Simulation summary

- NbBi2 (space group C2/m): r2SCAN+rVV10 unscreened Drude plasma frequency ħω_p 1.63 eV, lowest of the three principal unscreened plasma energies 1.41 eV, lowest plasmon excitation energy 17.18 eV, absorptance averaged over the solar spectrum in the opaque limit 46 %, daylight transmittance of a 10 nm film 15 %, width of the hyperbolic frequency range 0.00 eV